Q: What does MACE-MPA-0 (machine-learned potential) give for Hf3NbO8 (Pm-3m)?
A: The unit-cell volume is 129.9 Å³ and the number of atoms in the cell is 12.